First-principles data

Crystal; Space group; Case; Theory; Remark; E_form (EF at midgap) [eV]
Cd₄SeS₃; R3m; antisite S on the Se sublattice, defect formation energy minimized over growth conditions; r²SCAN+rVV10 with HSE06 band edges; -; -0.07
CdAlSbTe; R3m; Cd vacancy, defect formation energy minimized over growth conditions; r²SCAN+rVV10 with HSE06 band edges; further charges may be stable; 0.94
Ag2BeGeS4; I-4; S on Ge's site, in the growth that favours it most; r²SCAN with HSE06 band edges; -; 2.59
Sr₂In₂O₅; C2/m; La substituting for Sr, defect formation energy minimized over growth conditions; r²SCAN with HSE06 band edges; -; -0.73